First-principles data

Formula & Symmetry & System & Method & Volume in PBE [Å³ per atom] & Formation energy in PBE [eV per atom] \\
\hline
LuHg8Ga & R-3m & compare: mixture & DFT-PBE & 24.49 & -0.056 \\